Calculated properties

Cs3La2NpSe6 (C2/m) was studied in r2SCAN+rVV10, where its effective mass of electrons equals 0.59 m₀.
Within r2SCAN+rVV10, KTlSiTe2S (C2/m) is found to have an effective mass of electrons of 0.96 m₀.
Within r2SCAN+rVV10, C2H5O5P (P212121) is found to have an effective mass of electrons of 8.60 m₀.
BaSr2As2 (P-3m1) was studied in N12 (remark: doubtful), where its effective mass of electrons equals 0.63 m₀.
Within DFT (r2SCAN), AuScOSe (P2221) is found to have an effective mass of electrons of 1.80 m₀.
ordered Ga0.625Sc0.375N (P3m1) was studied in r2SCAN+rVV10, where its effective mass of electrons equals 0.25 m₀.
K2NaSnOF5 (I4mm) was studied in DFT (PBEsol), where its effective mass of electrons equals 0.57 m₀.
LiRaCuF6 (P312) was studied in DFT (r2SCAN), where its effective mass of electrons equals 33.00 m₀.
Within DFT-LDA, Al6Si5 (R-3c) (+1% [0001] uniaxial strain) is found to have an effective mass of electrons of 0.23 m₀.
Within PBEsol+D3(BJ), Cs2Li2SnO4 (C2/m) is found to have an effective mass of electrons of 0.45 m₀.
Within DFT (PBEsol), BaSc2HfO6 (P4/mmm) is found to have an effective mass of electrons of 0.58 m₀.
Within DFT (r2SCAN), AgScW2O8 (C2/c) is found to have an effective mass of electrons of 2.30 m₀.
Within r2SCAN+rVV10, TiC5H5Cl3 (P21/m) is found to have an effective mass of electrons of 18.00 m₀.
Within r2SCAN+U, Cs2TlFeO4 (I-4) is found to have an effective mass of electrons of 0.84 m₀.
Within HLE17, BGa2As2Sb (P3m1) is found to have an effective mass of electrons of 0.06 m₀.
Within DFT (r2SCAN), zinc arsenate (P21/c) is found to have an effective mass of electrons of 0.36 m₀.
CaNiO(AsO4) (P212121) was studied in r2SCAN+U, where its effective mass of electrons equals 0.85 m₀.
Within r2SCAN+rVV10, BNH2F2 (Cmc21) is found to have an effective mass of electrons of 0.62 m₀.
Within DFT (PBEsol), MgSi2O5 (Cmcm) is found to have an effective mass of electrons of 0.46 m₀.
Ba2Sn3O8 (C2/m) was studied in r2SCAN+D3(BJ)-ATM, where its effective mass of electrons equals 0.38 m₀.
BaSrLi2P2 (P-3m1) was studied in DFT (r2SCAN), where its effective mass of electrons equals 0.51 m₀.
CdAl2Te4 (P-42m) was studied in DFT (PBEsol), where its effective mass of electrons equals 0.25 m₀.
Within r2SCAN+rVV10, Na2Tl3InBr6 (C2/m) is found to have an effective mass of electrons of 0.40 m₀.
Within DFT (PBEsol), InAlN2 (P-3m1) is found to have an effective mass of electrons of 0.18 m₀.